Calculated properties

1. monoclinic Sr<sub>2</sub>CuAu (#11): DFT-r2SCAN nearest-neighbour bond length d(Cu–Au) 2.67 Å, nearest-neighbour bond length d(Sr–Cu) 3.19 Å
2. kilchoanite (Ca<sub>3</sub>Si<sub>2</sub>O<sub>7</sub>): DFT-r2SCAN m<sub>h</sub>* along a 5.7 m_0, hole effective mass along b 13 m_0, m<sub>h</sub>* along c 18 m_0
3. K2CaCl4 (C2/m), -1% biaxial strain in the (010) plane: DFT-PBEsol V/N 28 Å³/atom
4. tetragonal TlInSe<sub>2</sub> (110) on top of cubic Si (111): r2SCAN+rVV10 with HSE06 band edges E<sub>v</sub>(TlInSe<sub>2</sub>) - E<sub>v</sub>(Si) -0.353 eV, E<sub>c</sub>(TlInSe<sub>2</sub>) - E<sub>c</sub>(Si) -0.520 eV
5. orthorhombic NiCuAl (#74), at 6 GPa: DFT-r2SCAN unit-cell parameter a 4.545 Å, b-axis length 4.773 Å, length of lattice vector c 6.561 Å, density 6.963 g/cm³, average distance from each atom to its closest neighbor 2.433 Å, minimum distance from Ni to its nearest neighbors 2.325 Å
6. cubic LuCu<sub>6</sub>N<sub>8</sub> (#225): SevenNet-l3i5 (machine-learned potential) minimum optical phonon frequency ω<sub>min</sub> at the Γ point (imaginary modes negative) 70.26 1/cm
7. rhombohedral AgBi<sub>3</sub> (11-26) (#166): r2SCAN+rVV10 surface energy 0.6 J m⁻²
8. amorphous Si66Ca34 oxynitride with 52% N: r2SCAN+rVV10 (remark: a learned potential made the glass) average Ca Born effective charge Z* 2.40 e, average N Born effective charge Z* -2.30 e, average O Born effective charge Z* -2.00 e, average Si Born effective charge Z* 3.07 e
9. monoclinic InGaZnO<sub>4</sub> (#10), Ga<sub>Zn</sub>-Hf<sub>In</sub> complex, ordered alloy phase: DFT-HSE06 spin magnetic moment in the +2 charge state 0 μB
10. tetragonal Zn<sub>2</sub>SnPbSb<sub>4</sub> (#82), at 3 GPa: DFT-PBEsol minimum optical phonon frequency ω<sub>min</sub> at the Γ point (imaginary modes negative) 27.76 1/cm
11. tetragonal NbP (001) with a hexagonal Ti<sub>3</sub>Al (10-10) overlayer: r2SCAN+rVV10 shortest interatomic distance across the interface 2.51 Å
12. trigonal Mg<sub>3</sub>Cd<sub>2</sub>HgSe<sub>6</sub> (#156): DFT-PBEsol (remark: without LO-TO splitting) ω<sub>max</sub>(Γ) 307 1/cm
13. W3Ta (Pm-3n): DFT-r2SCAN V/N 17 Å³/atom
14. orthorhombic CaCu<sub>6</sub>Sn<sub>6</sub> (#71): DFT-r2SCAN Im ε<sub>inter</sub> at ħω = 3 eV 13, Im ε<sub>inter</sub> at ħω = 5 eV 6.6
15. tetragonal PrAuSb<sub>2</sub> (#129): r2SCAN+rVV10 average interband dielectric loss factor ε″ over the 800–2500 nm band 21
16. orthorhombic Mo<sub>2</sub>Ir<sub>2</sub>PtB<sub>5</sub> (#44): DFT-r2SCAN Im ε<sub>inter</sub> at ħω = 0.5 eV 82, Im ε<sub>inter</sub> at ħω = 0.75 eV 53, Im ε<sub>inter</sub> at ħω = 1 eV 38, Im ε<sub>inter</sub> at ħω = 1.25 eV 35, Im ε<sub>inter</sub> at ħω = 1.5 eV 26, Im ε<sub>inter</sub> at ħω = 2 eV 20
17. CsCl-type IrGa, neutral v<sub>Ir</sub> center, Ir-rich regime: DFT-r2SCAN formation enthalpy -0.3 eV
18. cubic Ag<sub>3</sub>TaS<sub>4</sub> (#215), P<sub>S</sub> center: r2SCAN+rVV10 with HSE06 band edges (0/1-) level relative to the valence band maximum 1.08 eV, (0/1-) level's depth below the conduction band minimum 1.70 eV
19. monoclinic LaY<sub>2</sub>In<sub>3</sub>Te<sub>6</sub> (#12): DFT-HSE06 computed smallest valence-to-conduction band separation at the same k-point 1.16 eV, bandgap calculated with spin–orbit coupling (SOC) 0.29 eV, computed lowest direct bandgap including spin-orbit interaction 1.08 eV
20. monoclinic K5US5 (C2/m, No. 12): r2SCAN+rVV10 shifted to the HSE06 gap computed absorption onset energy minus bandgap 0.41 eV, direct optical absorption onset E<sub>onset</sub> at 10 μm⁻¹ 3.17 eV, linear absorption coefficient (direct transitions, 589 nm) 0.00 per μm, ideal solar cell efficiency for a 0.5 μm thick absorber with direct absorption only 3.8 %
21. orthorhombic Pb<sub>3</sub>CdSe<sub>4</sub> (#38), at 2 GPa: DFT (LDA) V/N 25 Å³/atom
22. Tm2NpN4 (Pbam): r2SCAN shifted to the HSE06 gap (remark: 4f levels left out) computed absorption onset energy minus bandgap 0.69 eV, direct optical absorption onset E<sub>onset</sub> at 10 μm⁻¹ 3.47 eV, linear absorption coefficient (direct transitions, 589 nm) 0.00 per μm, ideal solar cell efficiency for a 0.5 μm thick absorber with direct absorption only 5.4 %
23. triclinic NaCuHgSnSSe<sub>3</sub> (#1): PET-MAD-S 1.6 (machine-learned potential) speed of sound (shear waves, polycrystal) 1.605 km s⁻¹, Debye temperature from elastic wave velocities 180.6 K
24. CaLa2Rh (R-3m): DFT-r2SCAN ρλ along the worst axis 24.8 ×10⁻¹⁶ Ω m², transport spin polarisation -3 %
25. InCl3 (C2/m), at 300 K: r2SCAN+rVV10 50% thermal conductivity accumulation frequency 36 1/cm, 90% thermal conductivity accumulation frequency 108 1/cm
26. amorphous Ge33.33O66.67 (at.%), gadolinium atom occupying a germanium site: DFT-HSE06 (remark: this method failed its lab check; a learned potential made the glass) site-to-site spread (1σ) of the (0/-1) transition level above the valence band maximum 0.20 eV
27. tetragonal SrAg<sub>2</sub>S<sub>2</sub> (#141), +1.5% strain applied along the [100] axis: DFT-HSE06 computed band gap 3.1 eV
28. hexagonal ThIrAl (10-10) (#189), 18.5 Å thin film: DFT-PBEsol E<sub>vac</sub> − E<sub>F</sub> 3.0 eV
29. P63/mmc PdTe(10-10) on P63/mmc LaSeF(10-12): r2SCAN+rVV10 shortest interatomic distance across the interface 2.68 Å, interface dipole 1.16 eV
30. rhombohedral ZrTi<sub>2</sub>Fe<sub>9</sub> (#166): DFT-r2SCAN magnetization 1.27 T, spin polarization at the Fermi level -8 %
31. ScMnCu4Al2 (P4/mmm): DFT-r2SCAN principal component of the electric field gradient at the scandium site -0.85 ×10²¹ V/m², scandium electric field gradient (EFG) asymmetry parameter 0.00, modulus of the scandium nuclear quadrupole coupling e²Qq/h 4.53 MHz, highest pure quadrupole resonance frequency of scandium 0.970 MHz, principal component of the electric field gradient at the manganese site 1.16 ×10²¹ V/m², manganese electric field gradient (EFG) asymmetry parameter 0.00
32. orthorhombic Co<sub>6</sub>Ga<sub>5</sub>Al (#65): DFT-r2SCAN cobalt 3d occupation number per atom 8.0, centroid of the occupied Co 3d PDOS (E<sub>F</sub> = 0) -1.80 eV, gallium 4s occupation number per atom 1.0, centroid of the occupied Ga 4s PDOS (E<sub>F</sub> = 0) -7.80 eV, gallium 4p occupation number per atom 2.4, centroid of the occupied Ga 4p PDOS (E<sub>F</sub> = 0) -4.59 eV